Simulation summary

Crystal, Space group, System, Method, Remark, Result, experiment
C6H12Cl6N8O2P6, P-1, -, r2SCAN+rVV10, -, ⟨q_Bader⟩(C) 0.24 e; ⟨q_Bader⟩(H) 0.06 e; ⟨q_Bader⟩(P) 3.51 e; ⟨q_Bader⟩(O) -1.38 e; ⟨q_Bader⟩(N) -2.09 e; ⟨q_Bader⟩(Cl) -0.63 e, -
Ba3MgTa2O9, P-3m1, Li on Mg's site, r2SCAN with HSE06 band edges, -, no-phonon line energy for electron trapping by the defect in charge state 0 4.19 eV; reorganisation energy λ for electron capture by a centre of charge 0 1.28 eV; average phonon energy for electron capture in charge state 0 52 meV; lower-bound estimate of the Huang–Rhys parameter S for electron trapping in charge state 0 24.6; classical barrier for electron capture by multiphonon emission at a center of charge 0 1.65 eV; PL peak position for radiative electron capture by the 0 charge state 2.91 eV, -
Ag3Sn4Te8, C2/m, -, r2SCAN+rVV10, -, DOS(EF) (with SOC) 0.38 per eV per atom, -
PbZrF6, Cmme, electrons, HSE06+SOC, -, max. power factor/τ (T = 300 K) 20 ×10¹⁰ W/(m K² s); max. power factor/τ (T = 600 K) 31 ×10¹⁰ W/(m K² s); max. power factor/τ (T = 900 K) 36 ×10¹⁰ W/(m K² s), -
CoSc7Br12 (cobalt scandium bromide), "R-3, #148", -, r2SCAN+rVV10, -, bulk modulus K 29 GPa, -
ullmannite-type IrBiS, -, -, HSE06, -, "computed smallest direct band-gap energy Eg,dir 1.76 eV; bandgap calculated with spin–orbit coupling (SOC) 1.21 eV", -
Zn2Pd3PtSi4 (zinc palladium platinum silicide), "C2, #5", -, PBEsol, -, "electronic density of states near the Fermi level (within about 0.4 eV) 0.303 states/eV per atom; Voigt–Reuss–Hill shear modulus 49.02 GPa; Young's modulus (Voigt–Reuss–Hill average) 131.7 GPa; largest normal-mode wavenumber at the simulation cell's Brillouin-zone center 407.3 cm^-1; energy of mixing ΔE_mix (reference states: ZnPt2Si2 and ZnPd2Si2, both in space group C2/m) -3.889 meV/atom; VRH Poisson's ratio 0.343", -
Pb3Po2I2, "C2/m, #12", -, r2SCAN+rVV10, -, density of states effective mass for electrons 0.42 m0; effective conduction band density of states (300 K) 6.8e+18 cm⁻³; energy separation to the next conduction band 0.47 eV; hole effective mass 0.19 m0; mh* (DOS) 0.38 m0; hole effective density of states (Nv) at 300 K 5.8e+18 cm⁻³, -
CH7P7O4, Pc, at 1.5 GPa, rVV10, -, cell parameter a 3.736 Å; cell length b 8.449 Å; unit-cell edge length c 16.36 Å; density ρ 1.941 g/cm³; average distance from each atom to its closest neighbor 1.500 Å; min. P–1NN distance 1.418 Å, -
AlTlCu2OSe3, "P1, #1", -, r2SCAN, without LO-TO splitting, ω_max(Γ) 684 cm^-1, -
TaVS (tantalum vanadium sulfide), "P2_1/c, #14", -, r2SCAN, -, magnetic moment per atom 0.00 μB per atom, -
Cr3C2 (chrome carbide), "Cmcm, #63", "ε_[010] = +2.4%, uniaxial", PBEsol, -, computed E_gap 0.00 eV, "unstrained Cr3C2 (Pnma): band gap 0 eV (metallic, no gap)"
AgAlTe2 (silver aluminum telluride), "I-42d, #122", XPS Te 3d5/2 signal, HSE06, -, EB measured from E_VBM 569.27 eV, -
intermetallic Cu6InSn, "P-6m2, #187", -, r2SCAN, -, electronic density of states near the Fermi level (within about 0.2 eV) 0.295 states/eV per atom, -
ScNH3Br3, "P-1, #2", positive charge carriers (holes), r2SCAN+SOC, -, max. power factor/τ (T = 300 K) 6.7 ×10¹⁰ W/(m K² s); max. power factor/τ (T = 600 K) 11 ×10¹⁰ W/(m K² s); max. power factor/τ (T = 900 K) 14 ×10¹⁰ W/(m K² s), -
Zn5In4N6, R-3m, -, HSE06, -, "computed smallest direct band-gap energy Eg,dir 0.81 eV", -